## orthorhombic La-Ir compound La<sub>2</sub>Ir [Pnma]
r²SCAN results
nearest-neighbour La–Ir distance: 2.88 Å

## Y2Mn2C3 [C2/m]
r²SCAN results
volume-normalized absorption cross section of a small nanosphere in water (400–700 nm): 15 μm²/μm³
volume-normalized absorption cross section of a small nanosphere in water (700–1350 nm): 6.0 μm²/μm³